Calculated properties

Formula	Space group	System	Theory	Static dielectric constant
orthorhombic NdCrO3	-	-	r2SCAN+U and HSE06	17.2
MgZnSSe	R3m	pressure: 0.5 GPa	r2SCAN meta-GGA	7.8